Simulation summary

According to r2SCAN, AgMgF6 in P-1 has an average phonon frequency of the Ag atoms of 239 1/cm, an average phonon frequency of the Mg atoms of 310 1/cm and an average phonon frequency of the F atoms of 285 1/cm.

According to r2SCAN, the (110) surface plane of Fe$_5$Si$_2$B in #140 (top layer Fe$_2$Si$_2$, then 2 Fe) has a WF of 4.63 eV.

At the r2SCAN level, Tm4Ni2InGe4 in C2/m shows an elastic constant C$_{46}$ of 6.3 GPa.

At the LDA level, RbZnCdBO$_3$Cl$_2$ in #146 shows a mixing enthalpy with respect to R32 RbZn$_2$BO$_3$Cl$_2$ and R32 RbCd$_2$BO$_3$Cl$_2$ of -1.753 meV per atom.

At the r2SCAN+rVV10 level, SrGeI$_4$ in #12 shows a distance to the convex hull of 29 meV per atom, a cohesive energy E$_c$ of 3.07 eV atom⁻¹, a D$_{calc}$ of 4.57 g/cc and a formation enthalpy with spin-orbit coupling of -1.081 eV atom⁻¹.

According to r2SCANh, ilmenite (FeTiO$_3$) has a spin moment at the Fe site of 3.42 μ_B. When FeTiO3 (R-3) is measured, the ordered moment is 4 μB (ilmenite, for Fe).

At the TPSS level, LiSr2NSe in P4/mmm (remark: doubtful: the gap is so narrow that the bands may be inverted) shows a hole eff. mass (directional harmonic avg.) of 0.800 m_0.

According to HSE12, L12 NbRu$_3$ has a density of states within about 0.4 eV of the Fermi energy of 0.800 states/eV per atom.

According to r2SCAN+U, NaNi(SO$_4$)$_2$ in #147 has a net magnetic moment μ of 0.00 μB/atom.

According to r2SCAN+rVV10 with HSE06 band edges, hexagonal gallium nitride (0001)A contacted by AuCu3-type TmIn$_3$(111) (remark: this method failed a lab check: a barrier's change between two metals on one substrate; 4f levels left out) has an n-SBH of 1.34 eV and a p-SBH of 1.86 eV.

At the r2SCAN level, Cs2Rb4Be2O5 in C2/m shows a Be quadrupolar coupling magnitude of 1.53 MHz and a maximum beryllium nuclear quadrupole resonance (NQR) frequency of 0.771 MHz.

At the r2SCAN level, Au$_6$Al$_2$Ge in #12 shows a Ge quadrupolar coupling magnitude of 33.3 MHz and a maximum germanium nuclear quadrupole resonance (NQR) frequency of 5.53 MHz.

According to mBEEF, Ba$_2$FeNbO$_6$ in #123 (ordering with P4/mmm symmetry, 33% of pairs unlike) has a density of states within about 0.4 eV of the Fermi energy of 0.141 states/eV per atom, a spin polarization near the Fermi level of -55.57 % and a maximum atom-resolved spin moment of 4.032 μ_B.

At the r2SCAN level, Mg$_2$FeRh$_3$ in #123 shows an electric field gradient V$_{zz}$ at Mg of -0.03 ×10²¹ V/m², an electric field gradient V$_{zz}$ at Fe of -0.45 ×10²¹ V/m² and an EFG asymmetry parameter η at the Fe site of 0.00.

According to r2SCAN, BeGa$_2$O$_4$ in #122 has a D$_{calc}$ of 5.02 g/cc, an E$_{hull}$ (compound itself excluded from the hull) of 43 meV per atom and a cohesive energy E$_c$ of 5.28 eV atom⁻¹.

According to r2SCAN, VRh$_2$Pt in #123 has an elastic shear modulus of 153 GPa, a Young's modulus E of 385 GPa, a Poisson's ratio ν of 0.26, a D$_{calc}$ of 13.5 g/cc, an incompressibility K of 266 GPa and a Ranganathan–Ostoja-Starzewski anisotropy index of 0.32.